Simulation summary

BaTi(PO4)2 (space group C2/m) by DFT-r2SCAN -> conventional cell volume 333.1 Å³, number of atoms in the cell 24, volume per atom 13.88 Å³
B1 PbS by DFT-PBEsol -> unit cell volume 205.1 Å³, number of formula units Z 4, volume per atom 25.64 Å³
Ba₈Bi₅S (space group I4̄, tetragonal) by r2SCAN+rVV10 -> volume of the unit cell (Z = 2) 1142 Å³
Cl₃NRa₃ (space group C2/m, monoclinic) by r2SCAN+rVV10 -> unit cell volume 973.6 Å³, number of formula units Z 4
COS (space group R3m, rhombohedral) by DFT (LDA) -> unit cell volume (hexagonal axes, Z = 3) 160.1 Å³, volume per atom 17.79 Å³
BaAg5 (space group F-43m) by DFT-r2SCAN -> volume of the conventional unit cell (Z = 4) 526.1 Å³
Ga₂MnO₄ (space group C2/m, monoclinic) by DFT-HSE06 (remark: not the ground state) -> unit cell volume 150.9 Å³, number of formula units Z 2
YIr2O6 (space group P-31m) by MACE-MPA-0 (machine-learned potential) (remark: not the ground state) -> unit cell volume 114.7 Å³, number of formula units Z 1, volume per atom 12.74 Å³
BaGeSr (space group F4̄3m, cubic) by DFT-HSE06 -> unit-cell volume 489.1 Å³, number of atoms in the cell 12, volume per atom 40.76 Å³
CdO₆PuSr₂ (space group P2₁/c, monoclinic) by r2SCAN+U -> unit cell volume (Z = 2) 295.2 Å³
wurtzite CdS (space group P6₃mc, hexagonal) by PET-OMat-S+D3(BJ) (machine-learned potential) -> unit-cell volume 100.9 Å³, number of atoms in the cell 4, volume per atom 25.22 Å³
CdMg₂O₄Zn (space group P4mm, tetragonal) by DFT-r2SCAN -> conventional cell volume (8 atoms) 84.73 Å³, volume per atom 10.59 Å³